## Pt2NiAl3 (P4/mmm)
r²SCAN results
unit-cell volume (Z = 1): 81.19 Å³